{"compound": "crystalline TiAlC2 on an amorphous Al2O3 substrate, with 7 interfacial O atoms per nm²", "method": "r2SCAN with HSE06 band edges", "remark": "a learned potential made the glass; doubtful", "hole barrier [eV]": 3.359}
{"compound": "intermetallic AgAu5Zn4", "space_group": "P4/mmm", "method": "r2SCAN", "wavelength (dip in reflectance) [nm]": 470, "reflectance (dip in reflectance) [%]": 63}
{"compound": "Ca3MnC4 (calcium manganese carbide)", "space_group": "C2/m", "method": "MACE-MPA-0 (machine-learned potential)", "lowest optical phonon at the zone centre (negative if imaginary) [cm⁻¹]": 88.04}
{"compound": "CeSb", "space_group": "Fm-3m", "method": "r2SCAN+rVV10", "mean Bader charge (Ce) [e]": 1.57, "mean Bader charge (Sb) [e]": -1.57}
{"compound": "ZrNbRuC (zirconium niobium ruthenium carbide)", "space_group": "P-6m2", "method": "PBEsol", "density of states within about 0.2 eV of the Fermi level [states/eV per atom]": 0.607, "shear modulus (Hill average) [GPa]": 84.78, "Young's modulus (Hill average) [GPa]": 225.6, "elastic constant C11 [GPa]": 360.5, "elastic constant C12 [GPa]": 137.5, "elastic constant C13 [GPa]": 150.5}
{"compound": "Cs2Yb2BiP", "space_group": "P4mm", "method": "r2SCAN+rVV10", "mean Bader basin volume (Cs) [Å³]": 42.8, "mean Bader basin volume (Yb) [Å³]": 20.6, "mean Bader basin volume (Bi) [Å³]": 56.6, "mean Bader basin volume (P) [Å³]": 45.6}
{"compound": "Ta5N6", "space_group": "P6322", "method": "r2SCAN", "mean linear thermal expansion at 300 K in the full quasi-harmonic approximation by r2SCAN [10⁻⁶/K]": 5.7, "share of the positive part of the expansion at 300 K that modes with a negative Grüneisen parameter cancel, by r2SCAN [%]": 0.00}
{"compound": "C-doped WSi2(110)/Si(001) interface (C on Si site)", "system": "2D concentration of 0.56×10¹⁴ atoms per cm²", "method": "r2SCAN", "remark": "another sort of site lies lower; an idealized interface; this method failed its lab check", "segregation energy (from the interior of Si) [eV]": -0.74, "segregation energy (from the interior of WSi2) [eV]": -2.97, "shift of the electron barrier (doped less clean) [eV]": -0.01}
{"compound": "BaPtZn3", "space_group": "Pm-3m", "method": "r2SCAN", "nearest neighbours (Pt–Zn) [Å]": 2.44, "nearest neighbours (Ba–Zn) [Å]": 3.46}
{"compound": "Ru(NH3)2(NO)Cl3", "space_group": "P21/c", "method": "r2SCAN+rVV10", "hole mass (normal to the ab plane) [m_e]": 8.4, "hole mass (along b) [m_e]": 12, "hole mass (along a) [m_e]": 17}
{"compound": "Hf2ZrPd4Sb4 (hafnium zirconium palladium antimonide)", "space_group": "I-42m", "method": "r2SCAN+SOC", "remark": "The undoped crystal's own electrons and holes change the coefficient by 10 μV/K or more up to 10¹⁹ per cm³ at 900 K, and the second set's often at heavier doping and lower temperature too. Those values hang on the gap, and on giving electrons and holes the same relaxation time. HSE06 gives these bands a gap of 0.93 eV", "undoped conductivity over relaxation time (600 K) [×10¹⁸ per Ω m s]": 0.0042, "undoped conductivity over relaxation time (900 K) [×10¹⁸ per Ω m s]": 0.12}
{"compound": "CHf2Sn", "space_group": "R-3m", "method": "r2SCAN", "density [g/cm³]": 11.55, "mean distance to the nearest neighbour [Å]": 2.479, "lattice constant a [Å]": 3.353, "lattice constant c [Å]": 21.61, "mean distance from the Hf site to its 3 nearest neighbours [Å]": 2.276, "experiment": "CHf2Sn (P63/mmc): density = 11.8 g/cm³ (theoretical density from lattice parameters)"}